DFT results

Calculations on Bi2O8SbV (P2/c) (superlattice with a 2 + 2 repeat) with TM yield a heat of formation of -1.76 eV per atom.
Calculations on the (100) surface of ErNi4Au (F-43m) (ending in 2 Ni over Er) with r2SCAN meta-GGA yield a work function φ of 4.39 eV.
With r2SCAN+rVV10, we obtain for F-43m AlSb(111)B on R-3m Sb2Te3(0001) a work per unit area to separate the interface into two free surfaces of 0.422 J/m2 and a shortest interfacial contact distance of 2.68 Å.
With r2SCAN meta-GGA, we obtain for the (100) surface of Er2Os (Pnma) an E_surf of 1.15 J/m2.
With r2SCAN+rVV10 with HSE06 band edges, we obtain for P-43m Cu3NbSe4(100) on P-43m Cu3TaSe4(100) a valence band step from Cu3TaSe4 to Cu3NbSe4 of 0.0115 eV and a conduction band step from Cu3TaSe4 to Cu3NbSe4 of -0.235 eV.
With r2SCAN meta-GGA, we obtain for AlCo2Pt2Ti2Zn (P-4m2) a ħω_p (intraband, unscreened) of 2.90 eV, an unscreened plasma energy (minimum over polarisation directions) of 2.75 eV, a lowest plasmon energy of 15.49 eV, a solar absorptance at zero transmittance of 50 %, a daylight transmittance of a 10 nm film of 17 % and an energy width ΔE of the hyperbolic window of 0.00 eV.
Calculations on mobile holes (h⁺) in AgCa2ScTe4 (P2/m) with r2SCAN with spin–orbit coupling (remark: The undoped crystal's own electrons and holes change the coefficient by 10 μV/K or more up to 10¹⁹ per cm³ at 600 K and up to 10²⁰ at 900 K, and the second set's often at heavier doping and lower temperature too. Those values, of which some even have their sign reversed, hang on the gap, and on giving electrons and holes the same relaxation time. r2SCAN usually makes a gap too narrow. HSE06 gives these bands a gap of 0.77 eV) yield a peak thermoelectric power factor per relaxation time at room temperature for a thermopower magnitude of 100 μV/K or more of 4.0 ×10¹⁰ W/(m K² s) and a peak thermoelectric power factor per relaxation time at 600 K for a thermopower magnitude of 100 μV/K or more of 11 ×10¹⁰ W/(m K² s).
With r2SCAN meta-GGA, we obtain for Hg3Mg3Pd2 (P-62m) a real relative permittivity (n² − k²) at 633 nm of -22 and an Im(ε) at 633 nm of 15.
Calculations on CeF7Zr (P21) with r2SCAN+U yield an elastic tensor component C44 of 18.1 GPa, an elastic tensor component C55 of 18.2 GPa, an elastic tensor component C66 of 64.5 GPa, an elastic tensor component C15 of 5.1 GPa, an elastic tensor component C25 of 8.2 GPa and an elastic tensor component C35 of -7.2 GPa.
Calculations on B2N4Nd3 (Immm) with r2SCAN meta-GGA yield a magnitude of e²qQ/h at the N site of 1.36 MHz and a N NQR frequency ν_NQR (highest line) of 1.19 MHz.
Calculations on Pd31Si12 (P321) with r2SCAN meta-GGA yield a Pd-4d N(E_F) per eV per Pd atom of 0.28 and a Si-3p N(E_F) per eV per Si atom of 0.43.
With r2SCAN+rVV10, we obtain for C2/c Cu6Sn5(110) on R-3m Ca2PI(10-11) a shortest interfacial contact distance of 2.26 Å and a dipole-induced potential shift at the interface of 1.15 eV.
With HSE06 hybrid DFT, we obtain for Y3Co3Ge (Cmcm) (remark: doubtful: it relaxed to a cell whose proportions differ from the given one's by over 8%) a theoretical bandgap of 0.00 eV.
With r2SCAN+rVV10, we obtain for CaFS2Sb (P4/nmm) an energy per unit area required to peel a layer from the bulk of 28.4 meV/Å^2, an energy of exfoliation of 42 meV atom⁻¹, an ionisation energy I of the free-standing layer of 4.70 eV and a monolayer electron affinity of 4.44 eV.
With r2SCAN meta-GGA, we obtain for CoGe2NiY (I-4m2) a shear modulus of 72.2 GPa, an elastic modulus of 182 GPa, a Poisson's ratio σ of 0.26, a crystallographic density D_x of 7.34 g cm⁻³, a K of 126 GPa and an elastic anisotropy index Aᵁ of 0.08.
Calculations on Ag8ZnGa2 (C2/m) with r2SCAN meta-GGA yield an elastic tensor component C46 of -3.9 GPa.
Calculations on GeO4Ti (Cmmm) with SCAN+rVV10 yield a mean atomic volume of 9.9 A^3/atom.
With r2SCAN meta-GGA, we obtain for Ni13Zn3 (Amm2) a Ni-3d N(E_F) per eV per Ni atom of 1.12 and a Zn-3d N(E_F) per eV per Zn atom of 0.018.
Calculations on C5H6IN3O2 (P212121) (2 GPa) with HSE06+D3(BJ) yield an electron effective mass m* of 4.01 mₑ.
Calculations on BiSb11 (Cm) with r2SCAN+rVV10 yield an elastic tensor component C44 of 33.3 GPa, an elastic tensor component C55 of 32.8 GPa, an elastic tensor component C66 of 33.4 GPa, an elastic tensor component C15 of -20.5 GPa, an elastic tensor component C25 of 20.6 GPa and an elastic tensor component C35 of 0.3 GPa.
Calculations on AlOs3Si2 (P4/mmm) with r2SCAN meta-GGA yield a color coordinate L* of 58, a CIE a* of -7, a CIE b* of -15 and a CIELAB chroma C* of 17.
With r2SCAN+rVV10, we obtain for C8H8Cl2O6 (P21/c) an elastic tensor component C46 of -1.4 GPa.
Calculations on the aluminum-barium pair (AlHf–BaHf) in m-hafnium(IV) oxide with PBE0 yield a binding energy E_b (positive if bound) for Al_Hf (q = -1) + Ba_Hf (q = -2) -> (Al_Hf-Ba_Hf) (q = -3) of 0.59 eV.
Calculations on Pt2Ti3V3 (Pmm2) with r2SCAN meta-GGA yield a maximum ρλ over the transport axes of 40.1 ×10⁻¹⁶ Ω m².